Simulation summary

| formula | space group | functional | theoretical onset above band gap [eV] | onset of direct absorption at 10 per μm [eV] | direct absorption at 589 nm [per μm] | efficiency of an ideal solar cell 0.5 μm thick by direct absorption [%] |
|---|---|---|---|---|---|---|
| In2CdSe3S | P1, triclinic | r2SCAN+rVV10 shifted to the HSE06 gap | 0.04 | 3.08 | 2.0 | 21.5 |